{"compound": "TaNb3BC3", "space_group": "Cm", "method": "N12", "remark": "doubtful: the cell and its end members may not have kept one structure", "energy of mixing ΔE_mix (reference states: TaNb3B4 and TaNb3C4, both in space group Cm) [meV/atom]": 461.4}